Simulation summary

compound; space group; functional; electronic heat capacity coefficient γ [mJ/(mol K²)]; experiment
Ti2W10Al3Cu; Fmm2; PBEsol+DMFT; 32.86; -
bismuth nickelate (BiNiO3); Pm-3m; PBEsol+DMFT; 7.585; -
PrCoSi; P4/nmm; PBEsol+DMFT; 8.511; -
bcc vanadium (V); -; PBEsol+DMFT; 5.583; Sommerfeld coefficient 9.82 mJ/(mol K²)